Simulation summary

Calculations on VNbTe4 [P-6m2] with PBE+D3(BJ) (remark: another spin order may be lower) yield a magnetic moment of 0.79 μB/formula unit. Calculations on RbSbO3 [P3] with DFT (r2SCAN) yield a magnetic moment of 0.00 μB/formula unit. Calculations on Cr$_{3}$Co$_{3}$Bi$_{2}$ [P-6m2] with DFT-PBEsol (remark: another spin order may be lower) yield a magnetic moment of 2.82 μB/formula unit. With r2SCAN+rVV10, we obtain for Rb$_{2}$TiSb$_{2}$S$_{6}$ [P-1] a magnetic moment of 0.00 μB/formula unit. With DFT-PBEsol, we obtain for CaCoPd2Ga4 [R-3m] a magnetic moment of 0.50 μB/formula unit. With DFT-PBEsol, we obtain for MnRhGa [Pnma] (remark: not the ground state) a magnetic moment of 3.15 μB/formula unit. Calculations on InGaN2 [P-4m2] with hybrid DFT (HSE06) yield a magnetic moment of 0.00 μB/formula unit. With DFT (r2SCAN), we obtain for TiTa$_{3}$Nb$_{2}$ [Cmmm] a magnetic moment of 0.00 μB/formula unit.